[HSE06+D3] AlClSe in Pmmn: calculated band gap = 2.1 eV